Within DFT-PBEsol, YbC6 (P6_3/mmc) is found to have a unit cell volume (Z = 2) of 141.2 Å³ and a volume per atom of 10.09 Å³.

WNb2 (P-3m1) was studied in DFT (LDA), where its unit cell volume equals 49.25 Å³ and its number of formula units Z equals 1.

Within r2SCAN0, Li3Ca2SbO6 (C2/m) is found to have a unit cell volume (24 atoms) of 274.1 Å³.

Within DFT-r2SCAN, Pd2Ge3 (P6_3/mmc) is found to have a unit cell volume of 175.9 Å³ and a number of atoms in the cell of 10.